Simulation summary

compound; space group; theory; result
BaLaI4; C2/c, monoclinic; r2SCAN+rVV10; "nearest neighbours (La–I) 3.34 Å; nearest neighbours (Ba–I) 3.49 Å"
Na3PoS2; Ibam, orthorhombic; r2SCAN+rVV10; "nearest neighbours (Na–S) 2.75 Å; nearest neighbours (Po–S) 2.75 Å"
K3AgPu2S6; C2/m, monoclinic; r2SCAN+rVV10; "nearest neighbours (Pu–S) 2.70 Å; nearest neighbours (Ag–S) 2.82 Å; nearest neighbours (K–S) 3.09 Å"
CaRhPdGa2; I-4m2; r2SCAN; "nearest neighbours (Pd–Ga) 2.47 Å; nearest neighbours (Rh–Ga) 2.47 Å; nearest neighbours (Ca–Ga) 3.23 Å"
Y2Rh3Ir; R-3m, rhombohedral; r2SCAN; "nearest neighbours (Rh–Rh) 2.65 Å; nearest neighbours (Rh–Ir) 2.66 Å; nearest neighbours (Y–Ir) 3.11 Å"
HoScO2Se; P21/m, monoclinic; r2SCAN; "nearest neighbours (Sc–O) 2.04 Å; nearest neighbours (Ho–O) 2.21 Å; nearest neighbours (Sc–Se) 2.74 Å"
CsTl5Bi2; Immm, orthorhombic; r2SCAN+rVV10; "nearest neighbours (Tl–Bi) 3.21 Å; nearest neighbours (Tl–Tl) 3.45 Å; nearest neighbours (Cs–Bi) 4.09 Å"
BaHfBr6; C2/m; r2SCAN+rVV10; "nearest neighbours (Hf–Br) 2.58 Å; nearest neighbours (Ba–Br) 3.23 Å"
ScZrCo4; F-43m, cubic; r2SCAN; "nearest neighbours (Co–Co) 2.44 Å; nearest neighbours (Sc–Co) 2.86 Å; nearest neighbours (Zr–Co) 2.86 Å"
K2Hg2Br5; C2/m, monoclinic; r2SCAN+rVV10; "nearest neighbours (Hg–Br) 2.72 Å; nearest neighbours (K–Br) 3.21 Å"
Ca2Ag2Au15; R-3m, rhombohedral; r2SCAN; "nearest neighbours (Au–Au) 2.74 Å; nearest neighbours (Ag–Ag) 2.77 Å; nearest neighbours (Ca–Au) 3.31 Å"
Tl2BaCeCl8; Pmmm, orthorhombic; r2SCAN+rVV10; "nearest neighbours (Ce–Cl) 2.72 Å; nearest neighbours (Ba–Cl) 3.08 Å; nearest neighbours (Tl–Cl) 3.08 Å"
C15H11Cl2N3O2S; P-1, triclinic; r2SCAN+rVV10; "nearest neighbours (H–N) 1.02 Å; nearest neighbours (C–H) 1.08 Å; nearest neighbours (C–O) 1.22 Å; nearest neighbours (C–N) 1.33 Å; nearest neighbours (C–C) 1.39 Å; nearest neighbours (C–S) 1.68 Å"
Rb2Pt(OH)6; R-3, rhombohedral; r2SCAN; "nearest neighbours (O–H) 0.97 Å; nearest neighbours (Pt–O) 2.03 Å; nearest neighbours (Rb–O) 2.86 Å"
AgCu2InF8; I-4, tetragonal; r2SCAN+U; "nearest neighbours (Cu–F) 1.90 Å; nearest neighbours (In–F) 2.14 Å; nearest neighbours (Ag–F) 2.40 Å"
Na4FeO3; Cc, monoclinic; r2SCAN+U; "nearest neighbours (Fe–O) 1.88 Å; nearest neighbours (Na–O) 2.20 Å"
Yb4Hf3O12; P-1; r2SCAN; "nearest neighbours (Hf–O) 2.04 Å; nearest neighbours (Yb–O) 2.17 Å"
C8H13F2N3O3S; P21; r2SCAN+rVV10; nearest neighbours (C–S) 1.80 Å
K2CuCdF6; Cmmm, orthorhombic; r2SCAN+U; "nearest neighbours (Cu–F) 1.89 Å; nearest neighbours (Cd–F) 2.16 Å; nearest neighbours (K–F) 2.94 Å"
LaCoAl4Si2; P4/mmm, tetragonal; r2SCAN; "nearest neighbours (Si–Si) 2.33 Å; nearest neighbours (Co–Al) 2.44 Å; nearest neighbours (La–Si) 3.16 Å"
Sr4Au9Ga13; P-6m2, hexagonal; r2SCAN; "nearest neighbours (Au–Ga) 2.54 Å; nearest neighbours (Sr–Au) 3.26 Å"
Zr2Ni4InGa; P-3m1, trigonal; r2SCAN; "nearest neighbours (Ni–Ga) 2.50 Å; nearest neighbours (Ni–In) 2.53 Å; nearest neighbours (Zr–Ni) 2.63 Å"
HgZn3S4; P-43m; r2SCAN; "nearest neighbours (Zn–S) 2.35 Å; nearest neighbours (Hg–S) 2.53 Å"
AuBiSb; C2, monoclinic; r2SCAN+rVV10; "nearest neighbours (Au–Sb) 2.71 Å; nearest neighbours (Au–Bi) 2.84 Å"
Ca4CuAl3; Pmm2; r2SCAN; "nearest neighbours (Cu–Al) 2.50 Å; nearest neighbours (Al–Al) 2.70 Å; nearest neighbours (Ca–Cu) 3.01 Å; nearest neighbours (Ca–Al) 3.10 Å"
NiGe; P63/mmc; r2SCAN; nearest neighbours (Ni–Ge) 2.41 Å
In5S8; F-43m, cubic; r2SCAN; nearest neighbours (In–S) 2.50 Å
ScPd7Te2; I4/mmm; r2SCAN; "nearest neighbours (Pd–Te) 2.69 Å; nearest neighbours (Pd–Pd) 2.80 Å; nearest neighbours (Sc–Pd) 2.80 Å"
Ca2Br3Cl; C2/m, monoclinic; r2SCAN+rVV10; "nearest neighbours (Ca–Cl) 2.75 Å; nearest neighbours (Ca–Br) 2.87 Å"
CsKNbCl6; P-31c, trigonal; r2SCAN+rVV10; "nearest neighbours (Nb–Cl) 2.43 Å; nearest neighbours (K–Cl) 3.12 Å; nearest neighbours (Cs–Cl) 3.40 Å"
FeB2; Pmmn, orthorhombic; r2SCAN; "nearest neighbours (B–B) 1.79 Å; nearest neighbours (Fe–B) 2.04 Å"
InSbTe2; R-3m, rhombohedral; r2SCAN+rVV10; "nearest neighbours (Sb–Te) 3.11 Å; nearest neighbours (In–Te) 3.19 Å"